Within r²SCAN+rVV10, chalcopyrite cadmium tin arsenide is found to have a principal EFG component Vzz at the Cd site of 1.84 ×10²¹ V/m², a cadmium electric field gradient (EFG) asymmetry parameter of 0.00, a principal EFG component Vzz at the Sn site of 0.05 ×10²¹ V/m², a tin electric field gradient (EFG) asymmetry parameter of 0.00, a principal EFG component Vzz at the As site of -14.9 ×10²¹ V/m² and an arsenic electric field gradient (EFG) asymmetry parameter of 0.71.

MgAuZn3 (space group P2_1/m) was studied in DFT-r2SCAN, where its principal EFG component Vzz at the Mg site equals 1.59 ×10²¹ V/m², its magnesium electric field gradient (EFG) asymmetry parameter equals 0.77, its absolute value of eQV_zz/h at the magnesium nucleus equals 7.64 MHz and its highest Mg NQR frequency equals 2.10 MHz.

Within DFT-r2SCAN, Ca3Pt7Cu2 (space group R-3m) is found to have a principal EFG component Vzz at the Cu site of -5.10 ×10²¹ V/m², a copper electric field gradient (EFG) asymmetry parameter of 0.00, an absolute value of eQV_zz/h at the copper nucleus of 27.1 MHz and a highest Cu NQR frequency of 13.6 MHz.

Within r²SCAN+U, CaCrP2O7 (space group P-1) is found to have a principal EFG component Vzz at the Ca site of 2.96 ×10²¹ V/m², a calcium electric field gradient (EFG) asymmetry parameter of 0.14, an absolute value of eQV_zz/h at the calcium nucleus of 2.92 MHz, a highest Ca NQR frequency of 0.624 MHz, a principal EFG component Vzz at the Cr site of -4.18 ×10²¹ V/m² and a chromium electric field gradient (EFG) asymmetry parameter of 0.15.

Within DFT-r2SCAN, MgRhPt2 (space group Cmmm) is found to have a principal EFG component Vzz at the Mg site of 1.00 ×10²¹ V/m², a magnesium electric field gradient (EFG) asymmetry parameter of 0.13, an absolute value of eQV_zz/h at the magnesium nucleus of 4.80 MHz, a highest Mg NQR frequency of 1.44 MHz and a principal EFG component Vzz at the Rh site of 5.32 ×10²¹ V/m².

RbUTaS6 (space group P312) was studied in r²SCAN+rVV10, where its principal EFG component Vzz at the Ta site equals -11.2 ×10²¹ V/m², its tantalum electric field gradient (EFG) asymmetry parameter equals 0.00, its absolute value of eQV_zz/h at the tantalum nucleus equals 858 MHz, its highest Ta NQR frequency equals 184 MHz, its principal EFG component Vzz at the S site equals 2.62 ×10²¹ V/m² and its sulfur electric field gradient (EFG) asymmetry parameter equals 0.57.

Within DFT-r2SCAN, MgZr2In (space group I4/mmm) is found to have a principal EFG component Vzz at the Mg site of -1.86 ×10²¹ V/m², a magnesium electric field gradient (EFG) asymmetry parameter of 0.01, an absolute value of eQV_zz/h at the magnesium nucleus of 8.97 MHz, a highest Mg NQR frequency of 2.69 MHz, a principal EFG component Vzz at the Zr site of 4.29 ×10²¹ V/m² and a zirconium electric field gradient (EFG) asymmetry parameter of 0.03.

La3RhNTe (space group P2_1/m) was studied in r²SCAN+rVV10, where its principal EFG component Vzz at the Te site equals 6.87 ×10²¹ V/m² and its tellurium electric field gradient (EFG) asymmetry parameter equals 0.19.

C4H8MnN2O6 (space group C2/c) was studied in r²SCAN+U+rVV10, where its principal EFG component Vzz at the N site equals -5.03 ×10²¹ V/m², its nitrogen electric field gradient (EFG) asymmetry parameter equals 0.54, its absolute value of eQV_zz/h at the nitrogen nucleus equals 2.49 MHz, its highest N NQR frequency equals 2.20 MHz, its principal EFG component Vzz at the Mn site equals 0.85 ×10²¹ V/m² and its manganese electric field gradient (EFG) asymmetry parameter equals 0.43.

CsRbPo5 (space group Cm) was studied in r²SCAN+rVV10, where its principal EFG component Vzz at the Cs site equals -3.38 ×10²¹ V/m², its cesium electric field gradient (EFG) asymmetry parameter equals 0.23, its absolute value of eQV_zz/h at the cesium nucleus equals 0.281 MHz, its highest Cs NQR frequency equals 0.060 MHz, its principal EFG component Vzz at the Rb site equals -1.53 ×10²¹ V/m² and its rubidium electric field gradient (EFG) asymmetry parameter equals 0.28.

Within r²SCAN+rVV10, potassium hexabromoplatinate(IV) (space group C2/m) is found to have a principal EFG component Vzz at the K site of -0.42 ×10²¹ V/m², a potassium electric field gradient (EFG) asymmetry parameter of 0.45, an absolute value of eQV_zz/h at the potassium nucleus of 0.610 MHz and a highest K NQR frequency of 0.315 MHz.

Within DFT-r2SCAN, Cu6OF11 (space group P1) is found to have a principal EFG component Vzz at the O site of -17.3 ×10²¹ V/m², an oxygen electric field gradient (EFG) asymmetry parameter of 0.39, an absolute value of eQV_zz/h at the oxygen nucleus of 10.7 MHz and a highest O NQR frequency of 3.12 MHz.